Compound, Symmetry, Functional, Volume of the conventional unit cell (24 atoms) [Å³]
GaPbKTe₃, "Cmcm, no. 63", r²SCAN+rVV10, 829.7